orthorhombic Fe4Ti3Ge2Si2 (Immm, no. 71) by r2SCAN meta-GGA → Curie temperature 551 K, mean field temperature 946 K, Curie Weiss temperature 946 K, magnon bandwidth 490 meV
cubic CdNaFr2F6 (Fm-3m, no. 225) by r2SCAN meta-GGA → Curie temperature 70 K, mean field temperature 371 K, Curie Weiss temperature 368 K, magnon bandwidth 2020 meV
monoclinic WVPbO6 (C2, no. 5) by r2SCAN+U → Curie temperature 9.6 K, mean field temperature 15 K, Curie Weiss temperature 15 K, magnon bandwidth 12 meV, spin wave stiffness 19 meV Å², exchange stiffness 0.06 pJ/m
AgPdCl2F4 (P-1) by r2SCAN meta-GGA → Curie temperature 32 K, mean field temperature 40 K, Curie Weiss temperature 40 K, magnon bandwidth 30 meV